First-principles data

* Hf2Zr3N4 [P-3m1], pressurized to 6 GPa: TM (remark: doubtful) density of states within about 0.2 eV of the Fermi level 0.428 states/eV per atom
* InPO4 [I-4]: SevenNet-0+D3(BJ) (machine-learned potential) (remark: without LO-TO splitting) highest zone-center phonon frequency 975 cm-1
* 14H-silicon carbide: r2SCAN meta-GGA shear modulus 203 GPa, Young's modulus 469 GPa, Poisson ratio 0.16, density 3.22 g/cm³, hydrostatic bulk modulus 228 GPa, universal anisotropy index 0.11; vs experiment: SiC (4H, P63mc): Young's modulus = 480 GPa (single crystal, 298 K, p-type layer, doubly-clamped beams, resonant beam frequency); SiC (hexagonal, P63mc): density = 3.21 g/cm³ (293 K); SiC (phase not stated): Poisson's ratio = 0.17 (ceramic grade SiC-1), bulk modulus = 217 GPa (ceramic, hot-pressed); SiC (α, P63mc): shear modulus = 177 GPa (ceramic, sintered)
* LaScMoO6 [P312]: r2SCAN meta-GGA electron Frohlich coupling 4.78, electron polaron binding 338 meV, mean longitudinal polar phonon 65 meV
* CaSnO3 (calcium stannate) [R-3]: r2SCAN meta-GGA static dielectric constant 10; vs experiment: CaSnO3 (perovskite, Pnma): static permittivity = 14 (ceramic, 293 K, at 1 MHz)
* Ca2FeO3Br [P4/nmm]: r2SCAN meta-GGA Neel temperature 412 K, mean field temperature 916 K, Curie Weiss temperature -844 K, magnon bandwidth 103 meV, fastest magnon speed 42 km/s
* Na6NiF8 [Fm-3m]: HSE06 hybrid DFT theoretical least direct gap 6.52 eV
* IrBiAs [P21/c]: r2SCAN meta-GGA electron mass (along b) 0.17 m_e, electron mass (at 10° from [10−1]) 0.43 m_e, electron mass (at 10° from [101]) 1.1 m_e